DFT results

At the r2SCAN level, BaHf(PO4)2 [P-3] shows a quadrupole coupling size (Hf) of 936 MHz, a highest NQR line (Hf) of 201 MHz, a field gradient Vzz (P) of -3.11 ×10²¹ V/m² and a field gradient's asymmetry (P) of 0.00.
According to PBEsol, AgNbO3 [P4mm] has a formation energy of -1.9 eV/atom.
According to r2SCAN + SOC, CaRhF₅ [C2/c] (remark: The undoped crystal's own electrons and holes change the coefficient by 10 μV/K or more up to 10¹⁹ per cm³ at 900 K, and the second set's often at heavier doping and lower temperature too. Those values, of which some even have their sign reversed, hang on the gap, and on giving electrons and holes the same relaxation time. r2SCAN usually makes a gap too narrow. HSE06 gives these bands a gap of 3.11 eV; The holes are so heavy that they may hop rather than move in bands, which the calculation assumes) has a undoped Seebeck coefficient with scattering by density of states (600 K) of -1091 μV/K and a undoped Seebeck coefficient with scattering by density of states (900 K) of -810 μV/K.
At the r2SCAN+rVV10 level, Ta₂CSe₂ [R3̄m] shows a shear modulus of 40.2 GPa, a Young's modulus of 101 GPa, a Poisson ratio of 0.26, a density of 10.1 g/cm³, a hydrostatic bulk modulus of 49.8 GPa and a universal anisotropy index of 10.
According to r2SCAN+rVV10, the body-centered cubic Mo(110)/orthorhombic NdRhO₃(100) interface has a shortest distance across of 2.02 Å and an interface dipole of 0.441 eV.
At the HSE06 level, MgHfPt₂Sb₂ [I4̄2d] shows a theoretical band gap of 0.2 eV.
According to the study of a defect (r2SCAN+rVV10, against HSE06's band edges), a Zn interstitial defect in ordered InAs₀.₇₅P₀.₂₅ [P4̄3m] has a defect's formation energy in mid-gap, under the growth that favours it of 0.92 eV and an interstitial's formation energy in mid-gap, from its element of 0.92 eV.
According to r2SCAN, Pb₄GaSb₃O₁₃ [R3m] has an electron density of states mass of 0.29 m_e, an effective density of conduction states at 300 K of 3.8e+18 per cm³, a distance to the next conduction band of 1.22 eV, a hole mass of 3.5 m_e, a hole density of states mass of 10 m_e and an effective density of valence states at 300 K of 8.5e+20 per cm³.
At the HSE06 level, TlSbTe₂ (thallium antimony telluride) [R3̄m] shows a theoretical band gap of 0.3 eV.
At the r2SCAN+U level, VH2P3O10 [P21/c] shows a field gradient Vzz (V) of 7.30 ×10²¹ V/m², a field gradient's asymmetry (V) of 0.86, a quadrupole coupling size (V) of 9.18 MHz and a highest NQR line (V) of 1.81 MHz.
At the r2SCAN level, the (001) surface of La2Zn2O5 [Pnma] (ending in 2 O over 2 O, O and Zn, from the bulk band edges) shows a surface electron affinity of 2.1 eV.
According to r2SCAN, Al₅P₃Se₃ [Pmm2] has a band gap's slope at 300 K (by thermal expansion) of 0.02 meV/K, a band gap's zero point shift (by thermal expansion) of 8 meV and a band gap's shift at 300 K (by thermal expansion) of 11 meV.
At the HSE06 level, inverse spinel magnesium orthostannate [Imma] shows a theoretical least direct gap of 4.52 eV and a theoretical band gap with spin-orbit coupling of 4.52 eV.
According to r2SCAN, Gd₂WO₆ [P2₁2₁2₁] has a gap slope with pressure of 2.9 meV/GPa, a theoretical gap slope with log volume of -0.41 eV, a theoretical least direct gap slope with log volume of -0.16 eV, a log moment slope with log volume of 0.02 and a hydrostatic bulk modulus of 142 GPa.
According to r2SCAN+rVV10, Ca₃Te₂Se [Immm] has an isochoric specific heat at 298 K of 0.317 J/(g K).
According to r2SCAN, quaternary Heusler FeCoRuSi has a density of 8.50 g/cm³.
According to r2SCAN, a complex of O-site N and a vacancy on the O sublattice in zircon-type hafnium silicate has a binding energy (positive if they attract) (N_O(+1) + v_O(+2) → N_O–v_O(+3)) of -0.17 eV, a binding energy (positive if they attract) (N_O(0) + v_O(+2) → N_O–v_O(+2)) of 0.48 eV, a binding energy (positive if they attract) (N_O(-1) + v_O(+2) → N_O–v_O(+1)) of 1.15 eV, a binding energy (positive if they attract) (N_O(-1) + v_O(0) → N_O–v_O(-1)) of 0.31 eV and a binding energy (positive if they attract) (N_O(-1) + v_O(-2) → N_O–v_O(-3)) of -0.48 eV.
According to r2SCAN, Ba₃Ag₂Ga₄ [C2/m] has a mean Bader charge (Ba) of 1.24 e, a mean Bader charge (Ag) of -0.70 e and a mean Bader charge (Ga) of -0.58 e.
At the r2SCAN level, Tl₂UTe₃O₁₂ [R3̄m] shows a states at Fermi level with spin-orbit coupling of 0.10 per eV per atom.
At the r2SCAN level, ScMgPd₁₄ [P4/mmm] shows a resistivity times mean free path along worst axis of 12.8 ×10⁻¹⁶ Ω m².
At the r2SCAN+rVV10 level, Ba3As2P [P-62m] (at 300 K) shows a frequency below which heat is carried (50%) of 39 cm-1 and a frequency below which heat is carried (90%) of 83 cm-1.
According to r2SCAN+rVV10, La₄SnSbSe₂ [P2/m] has an interband ε2 (0.5 eV) of 2.9, an interband ε2 (0.75 eV) of 3.6, an interband ε2 (1 eV) of 7.2, an interband ε2 (1.25 eV) of 9.0, an interband ε2 (1.5 eV) of 8.6 and an interband ε2 (2 eV) of 7.7.
At the r2SCAN level, La2ScPt4Zn3 [P-4m2] shows a field gradient Vzz (La) of 2.44 ×10²¹ V/m², a quadrupole coupling size (La) of 12.2 MHz, a highest NQR line (La) of 2.60 MHz, a field gradient Vzz (Sc) of 0.93 ×10²¹ V/m² and a field gradient's asymmetry (Sc) of 0.00.
At the r2SCAN+rVV10 with HSE06 band edges level, a cubic ZnAl₂O₄(100)/cubic BaSnO₃(100) junction shows a valence offset (film less substrate) of -2.14 eV and a conduction offset (film less substrate) of 1.32 eV.